Computed values

crystal & space group & system & method & remark & result & expt. \\
\hline
AsBrCl4Cs2 & Cm, monoclinic & - & r2SCAN+rVV10 & - & density ρ 3.40 g/cm3; energy relative to competing phases 40 meV atom⁻¹; cohesive energy 3.01 eV per atom & - \\
NaOH·2H2O & Amm2, orthorhombic & - & r2SCAN+rVV10 & - & min. optical phonon freq. 81 cm^-1; top of the phonon spectrum at Γ with the LO–TO correction applied 3770 cm^-1; vibrational frequency of sodium moving in phase with its own copies 174 cm^-1 & - \\
GaHf11N12 & P-62m, hexagonal & - & r2SCAN meta-GGA & - & density ρ 12.70 g/cm3; energy relative to competing phases 54 meV atom⁻¹; cohesive energy 7.21 eV per atom; electronic DOS g(EF) 0.13 per eV per atom & - \\
K2CaMgSb2 & Ibam & - & DFT (PBE) & - & density ρ 2.96 g/cm3; energy relative to competing phases 7 meV atom⁻¹; cohesive energy 2.45 eV per atom & - \\
MgO6P2 & P4_32_12, tetragonal & - & r2SCAN+rVV10 & - & total magnetic moment per atom 0.00 Bohr magnetons per atom & - \\
PtSbAs & P213 & - & HSE06+D3 & - & volume 19.3 Å³ per atom & - \\
IrNb2PtSn2 & R3m, rhombohedral & - & DFT-LDA & - & volume 19.5 Å³ per atom & - \\
N2NbTi & P-6m2, hexagonal & - & AM05 & - & E_f -1.39 eV per atom & - \\
CNU2 & I4_1/amd, tetragonal & - & DFT (PBE) & - & site magnetic moment (max.) 0.73 μ_B; Js 0.00 T; Fermi-level spin polarization magnitude 0.0 %; energy of the lowest non-ferromagnetic order relative to the ferromagnetic state -2 meV per magnetic atom & - \\
NbSnS4 & C2/m & sheet, 2 layers & PBE+D3(BJ) & - & cleavage energy Ecl 0.44 J/m² & - \\
AlCo4Fe3 & R-3m, rhombohedral & - & r2SCAN meta-GGA & - & volume 11.4 Å³ per atom & - \\
cubic BiLi3 & Fm-3m, cubic & - & GW (G0W0@PBE) & - & calculated lowest direct band-gap energy E_dir 1.766 eV & - \\
TiSiC2 & P-4m2 & - & PET-MAD-S 1.6 (machine-learned potential) & - & lowest zone-centre optic mode frequency (negative when imaginary) 294.2 cm^-1; average lattice thermal conductivity at room temperature 132.9 W m⁻¹ K⁻¹; lattice contribution to the thermal conductivity normal to the c axis at room temperature 148.6 W m⁻¹ K⁻¹; κL,c(300 K) 101.5 W m⁻¹ K⁻¹; κl,avg (300 K, no isotope scattering) 151.7 W m⁻¹ K⁻¹ & - \\
CsHO & Cmc2_1, orthorhombic & - & r2SCAN meta-GGA & - & volume 18.5 Å³ per atom & - \\
Al3W2 & I4/mmm, tetragonal & - & DFT (PBEsol) & without LO-TO splitting & top zone-centre optical mode 356 cm^-1 & - \\
Al2Cu & P-3m1, trigonal & - & DFT (PBEsol) & - & cell parameter a 2.842 Å; cell length c 6.162 Å; density ρ 4.527 g/cm3; nearest-neighbor distance averaged over all atoms 2.545 Å & Al2Cu (θ, I4/mcm): density = 4.36 g/cm³ \\
KNaNb2O6 & Pm, monoclinic & - & r2SCAN meta-GGA & - & density ρ 4.49 g/cm3; energy relative to competing phases 12 meV atom⁻¹; cohesive energy 5.93 eV per atom & K0.5Na0.5NbO3 (alloy, monoclinic perovskite): density = 4.54 g/cm³ (ceramic, X-ray density, X-ray diffraction) \\
montroydite (HgO) & - & - & the Bethe-Salpeter equation (on r2SCAN's bands) & - & BSE binding energy of the lowest singlet exciton 0.311 eV & - \\
FN3Na2 & R-3m, rhombohedral & - & r2SCAN meta-GGA & - & density ρ 2.25 g/cm3; energy relative to competing phases 17 meV atom⁻¹; cohesive energy 3.95 eV per atom & - \\
AsF6Na3 & C2/m, monoclinic & - & r2SCAN meta-GGA & - & density ρ 3.00 g/cm3; energy relative to competing phases 31 meV atom⁻¹; cohesive energy 3.80 eV per atom & - \\
Mo3Ta & P4/mmm, tetragonal & - & r2SCAN meta-GGA & - & volume 16.1 Å³ per atom & - \\
KPb2S3Tl & Pm, monoclinic & - & r2SCAN with spin-orbit coupling & - & αR (CBM, r2SCAN) 0.32 eV Å; fraction of the CBM spin texture along a single axis (r2SCAN) 83 %; r2SCAN overall share of conduction-band-edge spins along a single axis 83 %; valley splitting Δv of the valence band edge at the r²SCAN level 0.000 meV & - \\
CuPt-type AgPt & - & - & DFT (PBEsol) & - & logarithmic average phonon frequency ω_log 13.7 meV; λep⟨(ħω)²⟩ 41 meV² & - \\
O3PbTe & P2_1/m, monoclinic & - & r2SCAN meta-GGA & - & ε_inf 5.04 & - \\